NaTlB₂H₈ (R-3m); r2SCAN shifted to the HSE06 gap; long-wavelength index of refraction 1.77; electronic dielectric constant 3.13; refractive index n (λ = 589 nm) 1.81; zero-frequency electronic birefringence Δn(0) 0.008; optical anisotropy Δn (589 nm) 0.010; Abbe number (ν_d) 30
C₁₆H₁₄O₆Zn (P2₁); r2SCAN+rVV10 shifted to the HSE06 gap; long-wavelength index of refraction 1.85; electronic dielectric constant 3.43; refractive index n (λ = 589 nm) 1.94; zero-frequency electronic birefringence Δn(0) 0.402; optical anisotropy Δn (589 nm) 0.551; Abbe number (ν_d) 11
LaRhIrO6 (P-31c); r2SCAN shifted to the HSE06 gap; long-wavelength index of refraction 3.31; electronic dielectric constant 11.0; refractive index n (λ = 589 nm) 1.08; zero-frequency electronic birefringence Δn(0) 0.767; optical anisotropy Δn (589 nm) 1.240; optical absorption edge at 1 μm⁻¹ (direct transitions only) 1.21 eV
MnCo₂S₄ (Fd-3m); r2SCAN shifted to the HSE06 gap; long-wavelength index of refraction 3.26; electronic dielectric constant 10.6; refractive index n (λ = 589 nm) 3.96; optical absorption edge at 1 μm⁻¹ (direct transitions only) 2.30 eV; computed excess of the optical onset over the energy gap 0.50 eV; optical absorption edge at 10 μm⁻¹ (direct transitions only) 2.35 eV
CaTlRb₂Br₅ (P4/mmm); r2SCAN+rVV10 shifted to the HSE06 gap; long-wavelength index of refraction 1.73; electronic dielectric constant 3.00; refractive index n (λ = 589 nm) 1.78; zero-frequency electronic birefringence Δn(0) 0.037; optical anisotropy Δn (589 nm) 0.037; Abbe number (ν_d) 23
FeCaP₂O₇ (P-1); r2SCAN+U shifted to the HSE06 gap; long-wavelength index of refraction 1.70; electronic dielectric constant 2.89; refractive index n (λ = 589 nm) 1.72; zero-frequency electronic birefringence Δn(0) 0.028; optical anisotropy Δn (589 nm) 0.030; Abbe number (ν_d) 64
CsBS3O11 (P21/c); r2SCAN shifted to the HSE06 gap; long-wavelength index of refraction 1.54; electronic dielectric constant 2.37; refractive index n (λ = 589 nm) 1.55; zero-frequency electronic birefringence Δn(0) 0.009; optical anisotropy Δn (589 nm) 0.009; Abbe number (ν_d) 82
Nb₃NpCs₂O₁₂ (R-3m); r2SCAN shifted to the HSE06 gap + SOC; long-wavelength index of refraction 2.14; electronic dielectric constant 4.57; refractive index n (λ = 589 nm) 2.24; zero-frequency electronic birefringence Δn(0) 0.051; optical anisotropy Δn (589 nm) 0.042; optical absorption edge at 1 μm⁻¹ (direct transitions only) 2.69 eV
NpUSr₂O₆ (P2₁/c); r2SCAN+U shifted to the HSE06 gap; long-wavelength index of refraction 2.05; electronic dielectric constant 4.19; refractive index n (λ = 589 nm) 2.16; zero-frequency electronic birefringence Δn(0) 0.024; optical anisotropy Δn (589 nm) 0.027; optical absorption edge at 1 μm⁻¹ (direct transitions only) 2.42 eV
NpY₆O₁₂ (R-3); r2SCAN shifted to the HSE06 gap; long-wavelength index of refraction 1.97; electronic dielectric constant 3.88; refractive index n (λ = 589 nm) 2.01; zero-frequency electronic birefringence Δn(0) 0.052; optical anisotropy Δn (589 nm) 0.056; Abbe number (ν_d) 36
CoSbP (Pbca); r2SCAN shifted to the HSE06 gap; long-wavelength index of refraction 4.80; electronic dielectric constant 23.0; refractive index n (λ = 589 nm) 5.58; zero-frequency electronic birefringence Δn(0) 0.151; optical anisotropy Δn (589 nm) 0.822; optical absorption edge at 1 μm⁻¹ (direct transitions only) 1.22 eV
Rb2PaAt6 (Fm-3m); r2SCAN+rVV10 shifted to the HSE06 gap; long-wavelength index of refraction 1.96; electronic dielectric constant 3.82; refractive index n (λ = 589 nm) 2.01; Abbe number (ν_d) 23; optical absorption edge at 1 μm⁻¹ (direct transitions only) 4.14 eV; computed excess of the optical onset over the energy gap 1.01 eV
K3Bi2NpTe6 (C2/m); r2SCAN+rVV10 shifted to the HSE06 gap; long-wavelength index of refraction 2.83; electronic dielectric constant 8.00; refractive index n (λ = 589 nm) 3.20; zero-frequency electronic birefringence Δn(0) 0.256; optical anisotropy Δn (589 nm) 0.421; optical absorption edge at 1 μm⁻¹ (direct transitions only) 2.62 eV
Au₂NaK₃As₂ (Pm); r2SCAN+rVV10 shifted to the HSE06 gap; long-wavelength index of refraction 2.81; electronic dielectric constant 7.91; refractive index n (λ = 589 nm) 3.93; zero-frequency electronic birefringence Δn(0) 0.763; optical anisotropy Δn (589 nm) 2.147; optical absorption edge at 1 μm⁻¹ (direct transitions only) 1.73 eV
copper(II) tantalate (Immm); r2SCAN shifted to the HSE06 gap; long-wavelength index of refraction 2.16; electronic dielectric constant 4.67; refractive index n (λ = 589 nm) 2.23; zero-frequency electronic birefringence Δn(0) 0.210; optical anisotropy Δn (589 nm) 0.232; Abbe number (ν_d) 24
lithium niobate (Pbcm); r2SCAN shifted to the HSE06 gap; long-wavelength index of refraction 2.21; electronic dielectric constant 4.88; refractive index n (λ = 589 nm) 2.28; zero-frequency electronic birefringence Δn(0) 0.038; optical anisotropy Δn (589 nm) 0.047; Abbe number (ν_d) 22 [lab value: LiNbO3 (R3c): refractive index 2.29 (single crystal, at 633 nm, listed as n0), electronic permittivity 4.5 (single crystal, at 1060 nm, square of refractive index at 1.06 um), size of the birefringence 0.09 (single crystal, at 589 nm)]
IrCrCl₆ (C2); r2SCAN+U+rVV10 shifted to the HSE06 gap; long-wavelength index of refraction 2.11; electronic dielectric constant 4.45; refractive index n (λ = 589 nm) 2.20; zero-frequency electronic birefringence Δn(0) 0.127; optical anisotropy Δn (589 nm) 0.163; Abbe number (ν_d) 13
Pu₂SrS₄ (Cmcm); r2SCAN+rVV10 shifted to the HSE06 gap; long-wavelength index of refraction 2.54; electronic dielectric constant 6.47; refractive index n (λ = 589 nm) 2.34; zero-frequency electronic birefringence Δn(0) 0.352; optical anisotropy Δn (589 nm) 0.620; optical absorption edge at 1 μm⁻¹ (direct transitions only) 1.75 eV
MnZnO₂ (I-42d); r2SCAN+U shifted to the HSE06 gap; long-wavelength index of refraction 1.99; electronic dielectric constant 3.96; refractive index n (λ = 589 nm) 2.17; zero-frequency electronic birefringence Δn(0) 0.002; optical anisotropy Δn (589 nm) 0.028; optical absorption edge at 1 μm⁻¹ (direct transitions only) 2.19 eV
MnPdCl6 (P-31m); r2SCAN+U+rVV10 shifted to the HSE06 gap; long-wavelength index of refraction 2.20; electronic dielectric constant 4.86; refractive index n (λ = 589 nm) 2.30; zero-frequency electronic birefringence Δn(0) 0.112; optical anisotropy Δn (589 nm) 0.055; optical absorption edge at 1 μm⁻¹ (direct transitions only) 1.85 eV
double perovskite PtNiLa₂O₆; r2SCAN+U shifted to the HSE06 gap; long-wavelength index of refraction 2.30; electronic dielectric constant 5.31; refractive index n (λ = 589 nm) 2.39; zero-frequency electronic birefringence Δn(0) 0.022; optical anisotropy Δn (589 nm) 0.024; Abbe number (ν_d) 21
LiTlPm2S4 (Cmcm); r2SCAN+rVV10 shifted to the HSE06 gap; long-wavelength index of refraction 2.46; electronic dielectric constant 6.03; refractive index n (λ = 589 nm) 2.63; zero-frequency electronic birefringence Δn(0) 0.052; optical anisotropy Δn (589 nm) 0.065; optical absorption edge at 1 μm⁻¹ (direct transitions only) 2.48 eV
orthorhombic bismuth titanate (Aea2); r2SCAN shifted to the HSE06 gap; long-wavelength index of refraction 2.37; electronic dielectric constant 5.62; refractive index n (λ = 589 nm) 2.46; zero-frequency electronic birefringence Δn(0) 0.041; optical anisotropy Δn (589 nm) 0.052; Abbe number (ν_d) 22 [lab value: Bi4Ti3O12 (phase not stated): refractive index 2.59 (single crystal)]
bismuth disulfide (C2/m); r2SCAN+rVV10 shifted to the HSE06 gap; long-wavelength index of refraction 3.01; electronic dielectric constant 9.06; refractive index n (λ = 589 nm) 3.55; zero-frequency electronic birefringence Δn(0) 0.295; optical anisotropy Δn (589 nm) 0.652; optical absorption edge at 1 μm⁻¹ (direct transitions only) 2.13 eV
CoKI₃ (P6₃/mmc); r2SCAN+U+rVV10 shifted to the HSE06 gap; long-wavelength index of refraction 2.04; electronic dielectric constant 4.16; refractive index n (λ = 589 nm) 2.14; zero-frequency electronic birefringence Δn(0) 0.019; optical anisotropy Δn (589 nm) 0.020; Abbe number (ν_d) 12
Pu₃K₃TeS₈ (R-3m); r2SCAN+rVV10 shifted to the HSE06 gap; long-wavelength index of refraction 2.41; electronic dielectric constant 5.83; refractive index n (λ = 589 nm) 2.79; zero-frequency electronic birefringence Δn(0) 0.380; optical anisotropy Δn (589 nm) 0.757; optical absorption edge at 1 μm⁻¹ (direct transitions only) 2.17 eV
SnCaGeO₅ (C2/c); r2SCAN shifted to the HSE06 gap; long-wavelength index of refraction 1.80; electronic dielectric constant 3.25; refractive index n (λ = 589 nm) 1.83; zero-frequency electronic birefringence Δn(0) 0.040; optical anisotropy Δn (589 nm) 0.041; Abbe number (ν_d) 45
palladium metaarsenate (P-31m); r2SCAN shifted to the HSE06 gap; long-wavelength index of refraction 2.13; electronic dielectric constant 4.52; refractive index n (λ = 589 nm) 2.22; zero-frequency electronic birefringence Δn(0) 0.050; optical anisotropy Δn (589 nm) 0.086; Abbe number (ν_d) 14
NaCrS₂O₈ (C2/m); r2SCAN+U shifted to the HSE06 gap; long-wavelength index of refraction 1.67; electronic dielectric constant 2.80; refractive index n (λ = 589 nm) 1.69; zero-frequency electronic birefringence Δn(0) 0.017; optical anisotropy Δn (589 nm) 0.018; Abbe number (ν_d) 46
In₂Ba₂Se₅ (Pbca); r2SCAN+rVV10 shifted to the HSE06 gap; long-wavelength index of refraction 2.44; electronic dielectric constant 5.96; refractive index n (λ = 589 nm) 2.64; zero-frequency electronic birefringence Δn(0) 0.081; optical anisotropy Δn (589 nm) 0.092; optical absorption edge at 1 μm⁻¹ (direct transitions only) 2.50 eV
Ti₂FeCsO₆ (C2/c); r2SCAN+U shifted to the HSE06 gap; long-wavelength index of refraction 1.92; electronic dielectric constant 3.70; refractive index n (λ = 589 nm) 1.98; zero-frequency electronic birefringence Δn(0) 0.091; optical anisotropy Δn (589 nm) 0.107; Abbe number (ν_d) 21
K4Ho3BiTe8 (R-3m); r2SCAN+rVV10 shifted to the HSE06 gap; long-wavelength index of refraction 2.66; electronic dielectric constant 7.06; refractive index n (λ = 589 nm) 3.03; zero-frequency electronic birefringence Δn(0) 0.234; optical anisotropy Δn (589 nm) 0.441; optical absorption edge at 1 μm⁻¹ (direct transitions only) 2.42 eV